According to r²SCAN, In$_{3}$Fr$_{2}$ (space group No. 139) has a cell volume of 845.2 Å³ and a number of atoms in the cell of 20.

At the MACE-MPA-0 (machine-learned potential) level, NiCuScGe$_{2}$ (space group No. 119) shows a volume of the unit cell (10 atoms) of 155.3 Å³.